compound, symmetry, theory, bulk modulus B [GPa]
AgAu4Ni, P4/mmm, MACE-MPA-0 (machine-learned potential), 125
K2PtIBr3, Amm2, PBEsol, 12
YLaTe2, R-3m, r2SCAN+rVV10, 64
In12Mg17, I-43m, r2SCAN, 45